First-principles data

PBE+D3(BJ) gives HfPt2SeS4Te (space group Cm) a conventional cell volume of 378.1 Å³, a number of formula units Z of 2 and a volume per atom of 21.01 Å³.
optB88-vdW predicts that Ni$_2$PtCo (space group P4/mmm) has a unit cell volume (4 atoms) of 48.81 Å³ and a volume per atom of 12.20 Å³.
r2SCAN meta-GGA predicts that Tl3CuF6 (space group R-3m) has a unit cell volume (hexagonal axes, Z = 3) of 529.8 Å³.
r2SCAN meta-GGA predicts that Ni(CN)$_2$ (space group C2/m) has a unit cell volume of 304.2 Å³ and a number of atoms in the cell of 20.
r²SCAN+SOC gives HfAg$_5$ (space group P4/mmm) a unit-cell volume of 107.7 Å³ and a number of formula units Z of 1.
DFT-LDA predicts that In$_2$GaAlP$_4$ (space group I$\bar{4}$) has a unit cell volume of 355.0 Å³ and a number of formula units Z of 2.
r2SCAN meta-GGA predicts that MgHg$_3$S$_4$ (space group C2/m) has a volume of the unit cell of 346.3 Å³ and a number of formula units Z of 2.
r²SCAN+rVV10 predicts that Th(SeO$_3$)F$_2$ (space group P$\bar{1}$) has a unit cell volume (Z = 2) of 201.0 Å³ and a volume per atom of 14.36 Å³.
revPBE predicts that Na2IrO3 (space group C2/m) has a unit cell volume (Z = 4) of 290.4 Å³ and a volume per atom of 12.10 Å³.
DFT (PBEsol) gives Pt$_2$Ge$_2$TeSe (space group P2$_1$) a unit cell volume of 232.3 Å³ and a number of formula units Z of 2.
DFT-LDA gives TiTaRuCo$_5$ (space group Pmm2) a cell volume (Z = 1) of 91.72 Å³.
r²SCAN+rVV10 predicts that rhombohedral Hf₂I₂Ir (space group R-3m, #166) has a cell volume V (hexagonal axes, Z = 3) of 402.8 Å³.
r2SCAN meta-GGA gives hexagonal AlCu₄Er (space group P-6m2, #187) a cell volume V (Z = 1) of 89.70 Å³ and a volume per atom of 14.95 Å³.
r²SCAN+rVV10 predicts that NaHoGe$_2$Te$_4$ (space group P2$_1$/m) has a unit cell volume (16 atoms) of 462.7 Å³.
r2SCAN meta-GGA predicts that In$_2$SbSe (space group P4/mmm) has a cell volume V (Z = 1) of 106.0 Å³.
r2SCAN meta-GGA predicts that meisserite (Na$_5$UO$_2$(HSO$_4$)(SO$_4$)$_3$·H$_2$O) has a unit cell volume of 791.7 Å³ and a number of atoms in the cell of 64.